First-principles data

compound	symmetry	system	theory	area fraction of {100} facets in the Wulff shape [%]
MnV	Pm-3m	face: (1 0 0)	r2SCAN+rVV10	24